Computed values

compound	symmetry	theory	undoped Seebeck coefficient (a, 600 K) [μV/K]	undoped Seebeck coefficient (a, 900 K) [μV/K]	undoped Seebeck coefficient (b, 600 K) [μV/K]	undoped Seebeck coefficient (b, 900 K) [μV/K]	undoped Seebeck coefficient (c, 600 K) [μV/K]	undoped Seebeck coefficient (c, 900 K) [μV/K]
MgHg<sub>2</sub>Se<sub>3</sub>	Imm2	HSE06+SOC	-480	-315	-653	-427	-594	-389